Formula	Space group	Case	Method	V/N [Å³/atom]
Ag2B2SSe3	P1, No. 1	P1 order with 50% unlike pairs	hybrid DFT (HSE06)	18.2